compound, symmetry, theory, DOS at E_F [per eV per atom]
CaPt2GaAl, I-4m2, r²SCAN, 0.40
Au₂PtIn intermetallic, P4/mmm, r²SCAN, 0.49
CoNi₆Pt₅ intermetallic, Immm, r²SCAN, 1.18
MnTa4S10, R3m, r²SCAN+rVV10, 0.48
Sc₃MgIn intermetallic, Cmcm, r²SCAN, 0.66
Mg₂Ag₂Au₃ intermetallic, C2/m, r²SCAN, 0.24
Nd₂Co₂SiC, Immm, r²SCAN, 0.35
Y3Mn4Ge4, Immm, r²SCAN, 0.55
Y₂Pd₄ZnSn₃ intermetallic, P-4m2, r²SCAN, 0.51
Y3Rh2Ga, P4/mmm, r²SCAN, 0.47
Gd2Ru3Ge5, Ibam, r²SCAN, 0.14
hafnium copper nitride (Hf₃CuN), Cmcm, r²SCAN, 0.60
lanthanum nickel palladium phosphide (LaNiPdP₂), P4/nmm, r²SCAN, 0.36
V₅WMo₆ intermetallic, Immm, r²SCAN, 0.53
Ni15GaAl4, P4/mmm, r²SCAN, 0.51
calcium iron phosphide (CaFe₂P₂), I4/mmm, r²SCAN, 0.11
BaCaAg₂Au₂ intermetallic, P-3m1, r²SCAN, 0.30
Cs3YTh2S6, C2/m, r²SCAN+rVV10, 0.51
GdAuAl4Ge2, R-3m, r²SCAN, 0.19
LaYMg₆ intermetallic, R-3m, r²SCAN, 0.47
BaNiGa₆ intermetallic, P4/mmm, r²SCAN, 0.26
strontium iron chloride (SrFe₃Cl₁₂), R3c, r²SCAN+U+rVV10, 0.57
CaAuCd intermetallic, Pnma, r²SCAN, 0.42
Ag₂TeSe₃, Immm, r²SCAN, 0.26